guanajuatite (bismuth selenide), Bi vacancy, 4c site (0.01, 0.25, 0.17) by hybrid DFT (HSE06) -> (3+/+) thermodynamic transition level above the valence band edge 0.47 eV, (3+/+) thermodynamic transition level below the conduction band edge 1.06 eV, (+/3-) thermodynamic transition level above the valence band edge 0.85 eV, (+/3-) thermodynamic transition level below the conduction band edge 0.68 eV
YFeZnGe2 (space group P3m1, #156) by DFT (r2SCAN) -> V/N 19.7 Å^3/atom
HfZr3Au2 (space group P4mm, #99) by hybrid DFT (HSE06) -> electronic DOS in a window of about ±0.2 eV centered on the Fermi energy 0.313 states/eV per atom, modulus of rigidity (Hill average) 57.59 GPa, E_VRH 150.5 GPa, single-crystal elastic constant C11 203.6 GPa, single-crystal elastic constant C12 78.82 GPa, single-crystal elastic constant C13 107.6 GPa
TaFe2Rh (space group P4/nmm, #129) by DFT (r2SCAN) (remark: the magnetic order is undecided) -> largest local moment 2.98 Bohr magnetons, magnetic polarization J 1.03 T, absolute DOS spin polarization at EF 5 %, ferromagnetic stabilization energy relative to the lowest competing magnetic order 1 meV per magnetic atom
Li2AgAsS4 (space group I-42m, #121) by r2SCAN+D4 -> calculated direct band gap 2.169 eV
Ba2GaBi4 (space group I4/mmm, #139) by r2SCAN+rVV10 -> L* (CIELAB colour) 84, a* (CIELAB colour) 1, b* 2, CIELAB chroma 2
Ag3TaF8 (space group C2/c, #15) by DFT (r2SCAN) -> ∂Eg/∂p -24.7 meV/GPa, calculated dE_g/d ln V 1.18 eV, calculated logarithmic volume derivative of the minimum direct bandgap 1.18 eV, bulk modulus −V(∂P/∂V) 47.7 GPa
ScPt2Zn3 (space group P6/mmm, #191), neutral Sc-on-Zn antisite, 36-atom host supercell by DFT (r2SCAN) -> average displacement of first-nearest-neighbor atoms away from the defect site 0.081 Å, largest host-atom relaxation distance 0.178 Å
Ta4SnC2As (space group P-6m2) by DFT (PBEsol) (remark: without LO-TO splitting) -> highest-frequency Γ mode without LO–TO splitting 661 cm⁻¹
SrLaRh (space group R-3m, #166) by r2SCAN+rVV10 -> reflectance trough wavelength 600 nm, dip reflectance 42 %
Hf2IrPd (space group C2/m, #12) by DFT (r2SCAN) -> occupation n_5d per Hf atom 2.9, centroid of the occupied Hf 5d PDOS (EF = 0) -2.79 eV, occupation n_5d per Ir atom 7.9, centroid of the occupied Ir 5d PDOS (EF = 0) -3.38 eV, occupation n_4d per Pd atom 9.2, centroid of the occupied Pd 4d PDOS (EF = 0) -3.82 eV
SrPdAu11 (space group C2/m, #12) by DFT (r2SCAN) -> elastic stiffness C11 139 GPa, elastic stiffness C12 104 GPa, elastic stiffness C13 104 GPa, elastic stiffness C22 151 GPa, elastic stiffness C23 129 GPa, elastic stiffness C33 157 GPa